Calculated properties

orthorhombic MnSn₂SbO₈ in #65 / r2SCAN+U and PBEsol+U / strongest infrared line: 450 cm-1 / strongest infrared line's intensity: 2699 km/mol / total infrared intensity: 10103 km/mol / highest polar longitudinal frequency: 762 cm-1
rhombohedral BaSrNH in #160 / r²SCAN / energy above hull: 9 meV/atom / cohesive energy: 3.45 eV/atom / density: 4.58 g/cm³
hexagonal AlIn₂GaO₆ in #187, at the lattice parameters of ScIn₂GaO₆ / r²SCAN / lowest optical phonon at the zone centre (negative if imaginary): 85.63 cm⁻¹
CsPoF6 in R-3m / r²SCAN / field gradient Vzz (Cs): 5.54 ×10²¹ V/m² / field gradient's asymmetry (Cs): 0.00 / quadrupole coupling size (Cs): 0.459 MHz / highest NQR line (Cs): 0.098 MHz / field gradient Vzz (Po): -4.72 ×10²¹ V/m² / field gradient's asymmetry (Po): 0.00
La3MgGaSe7 in P63 / HSE06 / computed band gap: 2.78 eV
orthorhombic BaY₂S₄ in #62, S 2p photoelectron line, reference: 2H-TaS2, in space group 194 / r²SCAN / binding energy from the valence band top: 160.02 eV / binding energy shift: -0.79 eV / initial state part of the shift: -1.62 eV / screening part of the shift: 0.83 eV
cubic SnTe, substitutional Cl on the Te site (Cl_Te), 1 out of 16 / r2SCAN+SOC (remark: doubtful: it includes the strain energy of another functional's geometry) / substitution energy: -0.06 eV
orthorhombic LaYCo₄ in #47 / r²SCAN / shear modulus: 41.7 GPa / Young's modulus: 109 GPa / Poisson ratio: 0.31 / density: 6.87 g/cm³ / hydrostatic bulk modulus: 93.4 GPa / universal anisotropy index: 0.28
LiZnCrF6 in P-31c / HSE06 / computed band gap: 5.71 eV
monoclinic Au₃In₂GaO₆ in #12 / SevenNet-l3i5 (machine-learned potential) / shear modulus (Hill average): 37.01 GPa / Young's modulus (Hill average): 101.3 GPa / Poisson's ratio (Hill average): 0.369 / longitudinal speed of sound in a polycrystal: 4.335 km/s / transverse speed of sound in a polycrystal: 1.976 km/s / elastic Debye temperature: 272.6 K
orthorhombic MnCd₃O₄ in #47 / LDA (remark: not the ground state) / density of states within about 0.2 eV of the Fermi level: 0.152 states/eV per atom / spin polarisation near the Fermi level: 85.28 % / largest spin moment on one atom: 4.657 μB
InTi4Te8 in R-3m / r2SCAN+rVV10 / net spin moment (with spin-orbit coupling): 0.05 μB per formula unit
SrZnIrO5 in C2/c / r²SCAN / mean Bader basin volume (Sr): 16.5 Å³ / mean Bader basin volume (Zn): 10.7 Å³ / mean Bader basin volume (Ir): 10.6 Å³ / mean Bader basin volume (O): 13.3 Å³
C11b Cr2Al in I4/mmm, +1.5% uniaxial strain along [001] / r²SCAN / mean transverse strain: -0.369 %
FePt in Pmma / r²SCAN / electrons per atom (filled shells, Fe 3d): 6.5 / band centre from the Fermi level (filled shells, Fe 3d): -3.51 eV / electrons per atom (filled shells, Pt 5d): 9.1 / band centre from the Fermi level (filled shells, Pt 5d): -3.79 eV
hexagonal Sc₃PtAl₃Sn₂ in #189 / r²SCAN / formation energy: -0.79 eV per atom